Calculated properties

With RPBE, we obtain for cubic SrTiO3 a cell volume (Z = 1) of 62.90 Å³. Calculations on tetragonal Hf2TiNbN4 (I-4m2) with SevenNet-l3i5 (machine-learned potential) yield a volume of the unit cell of 177.3 Å³ and a number of atoms in the cell of 16. With DFT-r2SCAN, we obtain for trigonal RbLi2ScSb2 (P-3m1) a unit cell volume (Z = 1) of 163.1 Å³. Calculations on K3ZnW2O9 (P21/c) with r2SCAN+U yield a cell volume (60 atoms) of 1130 Å³. Calculations on zinc-blende SnC (F-43m) with optB88-vdW yield a unit cell volume (Z = 4) of 134.5 Å³. With DFT-PBEsol, we obtain for orthorhombic Li5NI2 (Immm) a cell volume V of 315.4 Å³ and a number of atoms in the cell of 16. With PET-MAD (a learned potential that was trained on r2SCAN), at its own relaxed structure and not DFT's, we obtain for orthorhombic IrGe (Pnma) a conventional cell volume of 125.7 Å³ and a number of formula units Z of 4. With DFT-PBEsol, we obtain for orthorhombic Ru2CuAl (Pmn21) a unit cell volume (8 atoms) of 104.2 Å³. Calculations on cubic Tl6MnTaS8 (P-43m) with r2SCAN+rVV10 yield a volume of the unit cell (Z = 1) of 433.0 Å³ and a volume per atom of 27.06 Å³. With N12, we obtain for monoclinic Be2Sn2PAs3 (C2) a unit cell volume of 334.8 Å³ and a number of formula units Z of 2. Calculations on orthorhombic YF3 (Pnma) with r2SCAN0 yield a cell volume (Z = 4) of 188.8 Å³. Calculations on Tl2InAlTe4 (P4/nbm) with r2SCAN+rVV10 yield a unit-cell volume (16 atoms) of 512.2 Å³. Calculations on orthorhombic CoCrS2Br2 (Pmm2) with rev-vdW-DF2 yield a cell volume of 124.8 Å³, a number of atoms in the cell of 6 and a volume per atom of 20.80 Å³. Calculations on orthorhombic ScNbBi (Fmmm) with DFT-PBEsol yield a conventional cell volume of 518.8 Å³ and a number of formula units Z of 8. With DFT (LDA), we obtain for IrPt3Rh4 (R-3m) a cell volume V (hexagonal axes, Z = 3) of 334.5 Å³. Calculations on trigonal ordered CaAuAs0.5Sb0.5 (P3m1) with OFR2 yield a conventional cell volume of 138.6 Å³, a number of atoms in the cell of 6 and a volume per atom of 23.11 Å³. With DFT-HSE06, we obtain for La4ZnAg5 (Amm2) a unit cell volume (20 atoms) of 527.6 Å³. With DFT-PBEsol, we obtain for cubic RuRhP (F-43m) a volume of the unit cell of 165.3 Å³ and a number of atoms in the cell of 12. Calculations on monoclinic Al6Ge (P21/m) with DFT-r2SCAN yield a volume of the unit cell of 1200 Å³ and a number of formula units Z of 10. Calculations on orthorhombic La4NiO8 (Cmmm) with CHGNet 0.3.0+D3(BJ) (machine-learned potential) yield a conventional cell volume (26 atoms) of 353.1 Å³. With r2SCAN+rVV10, we obtain for beta-Rb2C2O4 a cell volume (Z = 2) of 249.3 Å³. With CHGNet 0.3.0 (machine-learned potential), we obtain for Al (Fm-3m) a unit-cell volume (4 atoms) of 66.10 Å³. With DFT-r2SCAN, we obtain for Pb2SnZnS4 (Pm) a unit cell volume (Z = 1) of 225.6 Å³ and a volume per atom of 28.20 Å³. Calculations on orthorhombic FeSn2F11 (Ibam) with r2SCAN+U yield a unit cell volume (Z = 4) of 723.5 Å³. Calculations on cubic Ca6HfSe8 (Fm-3m) with MACE-MPA-0 (machine-learned potential) yield a unit cell volume of 1671 Å³, a number of atoms in the cell of 60 and a volume per atom of 27.85 Å³. Calculations on monoclinic MgInAl (C2/m) with DFT-r2SCAN yield a unit cell volume (12 atoms) of 254.9 Å³. Calculations on LaScAg2Cd2P4 (P3m1) with DFT-PBEsol yield a unit cell volume of 403.0 Å³ and a number of formula units Z of 2. Calculations on tetragonal Ti2MoRu4Ag (P4/mmm) with DFT-r2SCAN yield a volume of the conventional unit cell (Z = 1) of 118.5 Å³. Calculations on tetragonal ordered SrS0.25Se0.75 (P4/mmm) with SevenNet-l3i5 (machine-learned potential) yield a unit cell volume (8 atoms) of 243.5 Å³ and a volume per atom of 30.44 Å³. With DFT-HSE06, we obtain for tetragonal NdScAs (I4/mmm) a unit cell volume of 286.4 Å³ and a number of atoms in the cell of 12. With PET-MAD-S 1.6+D3(BJ) (machine-learned potential), we obtain for monoclinic Sc5AlIn2N8 (P2) a volume of the unit cell of 178.2 Å³, a number of formula units Z of 1 and a volume per atom of 11.14 Å³. With GFN1-xTB (tight binding), we obtain for In4As3Bi (Amm2) a volume of the conventional unit cell of 502.6 Å³ and a number of atoms in the cell of 16.